First-principles data

Formula	Symmetry	Functional	Result	expt.
BaBr8Ca2Cd	P2/m	r²SCAN+rVV10 shifted to the HSE06 gap	static index of refraction (electronic only) 1.81; optical permittivity ε_opt 3.29; index of refraction at 589 nm 1.85; birefringence in the long-wavelength limit 0.024; birefringence Δn at 589 nm 0.024; Abbe number (νd) 30	-
KSr2SbCl8	P2/m	r²SCAN+rVV10 shifted to the HSE06 gap	static index of refraction (electronic only) 1.80; optical permittivity ε_opt 3.23; index of refraction at 589 nm 1.85; birefringence in the long-wavelength limit 0.028; birefringence Δn at 589 nm 0.023; Abbe number (νd) 19	-
ZnRhF6	P-31c	r²SCAN shifted to the HSE06 gap	static index of refraction (electronic only) 1.78; optical permittivity ε_opt 3.16; index of refraction at 589 nm 1.85; birefringence in the long-wavelength limit 0.043; birefringence Δn at 589 nm 0.040; direct optical absorption onset E_onset at 1 μm⁻¹ 2.29 eV	-
BaSrS2	P63/mmc	r²SCAN+rVV10 shifted to the HSE06 gap	static index of refraction (electronic only) 2.11; optical permittivity ε_opt 4.44; index of refraction at 589 nm 2.20; birefringence in the long-wavelength limit 0.038; birefringence Δn at 589 nm 0.055; Abbe number (νd) 17	-
I2La2Pb	P-3m1	r²SCAN shifted to the HSE06 gap with spin–orbit coupling	static index of refraction (electronic only) 3.64; optical permittivity ε_opt 13.3; index of refraction at 589 nm 2.68; birefringence in the long-wavelength limit 0.920; birefringence Δn at 589 nm 0.811; direct optical absorption onset E_onset at 1 μm⁻¹ 0.55 eV	-
Ag2BiLaO2S2	P4mm	r²SCAN shifted to the HSE06 gap	static index of refraction (electronic only) 2.71; optical permittivity ε_opt 7.36; index of refraction at 589 nm 2.92; birefringence in the long-wavelength limit 0.048; birefringence Δn at 589 nm 0.049; direct optical absorption onset E_onset at 1 μm⁻¹ 1.67 eV	-
cubic CsPbBr3	Pm-3m	r²SCAN+rVV10 shifted to the HSE06 gap	static index of refraction (electronic only) 2.08; optical permittivity ε_opt 4.34; index of refraction at 589 nm 2.35; direct optical absorption onset E_onset at 1 μm⁻¹ 2.16 eV; theoretical onset energy in excess of the band gap Eg 0.03 eV; direct optical absorption onset E_onset at 10 μm⁻¹ 3.01 eV	-
CuFeKS2	I-4m2	r²SCAN shifted to the HSE06 gap	static index of refraction (electronic only) 2.26; optical permittivity ε_opt 5.12; index of refraction at 589 nm 2.40; birefringence in the long-wavelength limit 0.194; birefringence Δn at 589 nm 0.224; direct optical absorption onset E_onset at 1 μm⁻¹ 2.74 eV	-
CrGaLiO4	C2/c	r²SCAN+U shifted to the HSE06 gap	static index of refraction (electronic only) 2.18; optical permittivity ε_opt 4.73; index of refraction at 589 nm 2.39; birefringence in the long-wavelength limit 0.240; birefringence Δn at 589 nm 0.348; direct optical absorption onset E_onset at 1 μm⁻¹ 2.31 eV	-
K3NaCr2Br9	P-3m1	r²SCAN+U+rVV10 shifted to the HSE06 gap	static index of refraction (electronic only) 2.84; optical permittivity ε_opt 8.04; index of refraction at 589 nm 1.83; birefringence in the long-wavelength limit 1.595; birefringence Δn at 589 nm 1.054; direct optical absorption onset E_onset at 1 μm⁻¹ 0.45 eV	-
CaNa2O12P4	P4/nbm	r²SCAN shifted to the HSE06 gap	static index of refraction (electronic only) 1.58; optical permittivity ε_opt 2.51; index of refraction at 589 nm 1.59; birefringence in the long-wavelength limit 0.014; birefringence Δn at 589 nm 0.014; Abbe number (νd) 82	-
As2Fe2H2O10Pb	C2/m	r²SCAN+U shifted to the HSE06 gap	static index of refraction (electronic only) 1.98; optical permittivity ε_opt 3.94; index of refraction at 589 nm 2.05; birefringence in the long-wavelength limit 0.058; birefringence Δn at 589 nm 0.075; Abbe number (νd) 18	As2Fe2H2O10Pb (carminite, Cccm): refractive index 2.07 (at 589 nm, middle principal value), size of the birefringence 0.01 (single crystal, at 589 nm)